DFT results

compound & symmetry & case & theory & remark & result \\
\hline
FeOP & P21/c & - & GGA-PBEsol & - & density of electronic states g(E) within roughly 0.4 eV on either side of the Fermi level 0.643 states/eV per atom; spin polarization near the Fermi level -74.47 %; largest single-site spin moment (m_max) 0.984 μ_B \\
vanadium carbide (001) (rock salt structure)–antimony(0001) interface & - & - & r2SCAN+rVV10 & - & work of interfacial separation per unit area 0.67 J m-2; Young's contact angle 0 deg; film–substrate separation 2.66 Å \\
CNbSc & Pmmn & - & r²SCAN & - & ⟨q_Bader⟩(Sc) 1.35 e; ⟨q_Bader⟩(Nb) 0.78 e; ⟨q_Bader⟩(C) -2.13 e \\
Fe2NZr4 & Fd-3m & dilute Cu dopant & r²SCAN & it replaces Fe; with a chemical potential of -0.3 eV for the replaced atom & solution enthalpy referenced to the pure solute element -0.65 eV \\
AsCHf2 & P63/mmc & - & r²SCAN & - & shear modulus 120 GPa; E 295 GPa \\
BaMgZn4 & P6/mmm & spin-orbit: if heavy & r2SCAN with the coupling to phonons & - & linear specific heat coefficient γel (r2SCAN, incl. any SOC correction) 8.73 mJ/(mol K²) \\
CdO4Se & Pmn21 & - & PBE0@PBE & - & calculated Eg (direct) 4.831 eV \\
Ta11CoSi4 & P-1 & - & r²SCAN & - & ρ 13.72 g/cm^3; energy relative to competing phases 112 meV per atom; cohesive energy (E_coh) 7.33 eV/atom; total DOS at the Fermi energy 0.52 per eV per atom \\
Lu2CH2 & P-3m1 & - & r²SCAN & - & Lu-site Vzz 3.60 ×10²¹ V/m²; Lu-site field-gradient asymmetry parameter 0.00; Lu NQCC (absolute value) 304 MHz; frequency of the uppermost Lu NQR line 65.1 MHz; C-site Vzz 0.80 ×10²¹ V/m²; C-site field-gradient asymmetry parameter 0.00 \\
beta-CNb2 & - & - & r²SCAN & - & phonon energy ħω below which 50% of the resistivity ρ(77 K) arises 20 meV \\
As2CuTb & P4/nmm & - & r²SCAN & - & Tb 5d PDOS per atom integrated over occupied states 2.2; Cu 3d PDOS per atom integrated over occupied states 9.7; occupied Cu 3d band centre relative to EF -3.03 eV; As 4s PDOS per atom integrated over occupied states 1.6; occupied As 4s band centre relative to EF -11.08 eV; As 4p PDOS per atom integrated over occupied states 3.7 \\
Ag2Cl2F2Hg & C2/m & - & r²SCAN & - & energy above the convex hull 50 meV per atom; cohesive energy (E_coh) 2.52 eV/atom; ρ 6.23 g/cm^3; SOC-corrected formation energy -1.000 eV/atom \\
Bi2O9PbTa2 & Cmcm & - & r²SCAN & - & Ta-site Vzz -6.65 ×10²¹ V/m²; Ta-site field-gradient asymmetry parameter 0.39; Ta NQCC (absolute value) 510 MHz; frequency of the uppermost Ta NQR line 108 MHz \\
BaBi2O9Ta2 & Cmc21 & (110) surface plane & r²SCAN & - & surface IP 6.0 eV \\
Br6Cd2InTl & C2/c & - & r2SCAN+rVV10 & - & Bader volume averaged over Tl sites 31.8 Å3; Bader volume averaged over Cd sites 19.4 Å3; Bader volume averaged over In sites 28.5 Å3; Bader volume averaged over Br sites 36.5 Å3 \\
Nb2NiPd & P4/mmm & - & r²SCAN & - & shortest Nb–Ni distance 2.69 Å; minimum Pd–Pd interatomic distance 2.77 Å \\